Simulation summary

SevenNet-0 (machine-learned potential) gives PdPtPI in P3m1, No. 156 a volume of the conventional unit cell (Z = 1) of 79.55 Å³.

PBEsol gives CuZr in Pm-3m, No. 221 a unit-cell volume of 33.54 Å³ and a number of formula units Z of 1.

rev-vdW-DF2 gives YbAl2 in Fd-3m a unit cell volume of 480.0 Å³ and a number of formula units Z of 8.

r²SCAN predicts that Rb2KAsF6 in Fm-3m, No. 225 has a cell volume V of 747.3 Å³, a number of atoms in the cell of 40 and a volume per atom of 18.68 Å³.

PBEsol gives CaZnSi in P4/nmm, No. 129 a cell volume (Z = 2) of 118.9 Å³.

PET-OMat-S (machine-learned potential) gives Li2PbZrSe4 in Pmm2, No. 25 a unit-cell volume of 195.6 Å³ and a number of atoms in the cell of 8.

r²SCAN gives Rb2Hf2O5 in C2/m a volume of the unit cell (18 atoms) of 343.3 Å³.

PBEsol gives B6NP5 in Pmm2 a cell volume (12 atoms) of 126.7 Å³.

r²SCAN predicts that AgIrS2 in P63/mmc, No. 194 has a unit cell volume (8 atoms) of 156.8 Å³.

optB88-vdW gives In2AsSb in P-4m2, No. 115 a unit-cell volume (4 atoms) of 107.5 Å³.

PBEsol predicts that HfZr4TaN6 in P3m1, No. 156 has a unit-cell volume of 137.5 Å³ and a number of atoms in the cell of 12.

GFN1-xTB (tight binding) gives 4H-silicon a unit cell volume of 176.0 Å³ and a number of atoms in the cell of 8.

PBEsol predicts that MgZn2O3 in Imm2 has a cell volume (12 atoms) of 142.2 Å³.

r²SCAN gives Ho3Co2Ge4 in C2/m, No. 12 a volume of the unit cell of 331.2 Å³ and a number of formula units Z of 2.

HISS predicts that Sc4Ir2Au in R-3m, No. 166 has a conventional cell volume (hexagonal axes) of 401.6 Å³ and a number of formula units Z of 3.

r2SCAN+rVV10 predicts that PtAu3 in R-3m, No. 166 has a volume of the unit cell (hexagonal axes, 12 atoms) of 199.3 Å³.

HSE06 gives Ti4NbN4 in I4/m, No. 87 a volume of the unit cell of 188.4 Å³ and a number of atoms in the cell of 18.

r²SCAN predicts that KCuZnTe2 in I-4m2, No. 119 has a volume of the conventional unit cell (10 atoms) of 272.9 Å³.

r²SCAN predicts that Ru2Ge3 in P-4c2 has a conventional cell volume of 305.2 Å³, a number of formula units Z of 4 and a volume per atom of 15.26 Å³.

PBEsol predicts that W2CoNi2Si4 in P3m1, No. 156 has a unit cell volume of 124.2 Å³ and a number of atoms in the cell of 9.

r²SCAN gives Ru5B7 in P-6m2, No. 187 a cell volume V of 113.6 Å³ and a number of formula units Z of 1.

PBEsol gives Pd2PtH2 in Pbam, No. 55 a unit cell volume of 205.0 Å³ and a number of formula units Z of 4.

r²SCAN predicts that BaBi2S2O4 in C2, No. 5 has a volume of the conventional unit cell of 369.0 Å³ and a number of atoms in the cell of 18.

PBEsol predicts that Ge2Sb2Se2Te3 in Cm, No. 8 has a unit-cell volume of 503.0 Å³ and a number of atoms in the cell of 18.